First-principles data

At the r2SCAN with spin–orbit coupling level, Co2Ni in Pnma shows a magnetic hardness parameter of 0.36, a bound on the energy product of 391 kJ/m³ and a spin magnetisation of 1.59 T.